Computed values

KLiHgS2 (space group I-4m2, #119)
functional: r2SCAN meta-GGA
volume of the unit cell (10 atoms): 233.7 Å³
volume per atom: 23.37 Å³

rhombohedral Sb2Te3 (space group R-3m)
functional: DFT (PBEsol)
unit cell volume (hexagonal axes, Z = 3): 472.7 Å³